Task: estimate the r²SCAN result for BaCaZn$_2$Ga$_2$ [#164].
Answer: elastic constant (C11) 111 GPa, elastic constant (C12) 22.4 GPa, elastic constant (C13) 19.1 GPa, elastic constant (C33) 76.0 GPa, elastic constant (C44) 24.2 GPa and elastic constant (C14) 0.4 GPa

Q: What does r²SCAN give for a neutral vacant oxygen site in cubic strontium titanate [#221] (O-rich)?
A: The defect formation energy is 5.0 eV.

Task: estimate the r²SCAN result for heidornite (Na$_2$Ca$_3$B$_5$O$_8$(SO$_4$)$_2$(OH)$_2$Cl).
Answer: mean phonon frequency (Na) 159 cm-1, mean phonon frequency (Ca) 200 cm-1, mean phonon frequency (H) 1675 cm-1, mean phonon frequency (B) 889 cm-1, mean phonon frequency (S) 689 cm-1 and mean phonon frequency (Cl) 154 cm-1

Q: What does r2SCAN+rVV10 give for a Pnma Mg$_2$SiO$_4$(010)/F$\bar{4}$3m BAs(110) junction?
A: The work of separation is 1.36 J/m², the shortest distance across is 1.45 Å and the interface dipole is -1.64 eV.